Computed values

According to r²SCAN, Ag₂Ga₂TeSe₃ (#5) has a volume of the unit cell of 420.1 Å³ and a number of formula units Z of 2.

According to r²SCAN, TiVW2N2 (Imm2) has a volume of the unit cell of 137.6 Å³ and a number of formula units Z of 2.